Simulation summary

Calculations on Ti3CoIr2Al6 (space group Cmmm, #65) (P = 15 GPa) with PET-OMAD-S (machine-learned potential) yield a lowest zone-centre optic mode frequency (negative when imaginary) of 116.3 cm-1.

With PET-OMat-S (machine-learned potential), we obtain for Mg2Pd2Ag9Au3 (space group Amm2, #38) a cell volume per atom of 17.4 A^3/atom.

Calculations on CsPaCl5 (space group C2/c, #15) with r²SCAN+rVV10 (remark: has imaginary modes; without LO-TO splitting) yield an ω_max(Γ) of 320 cm-1.

Calculations on lithium zinc fluorosulfate (LiZn(SO4)F) (space group Pnma, #62) with r²SCAN yield a ΔE(VB1–VB2) of 0.00 eV.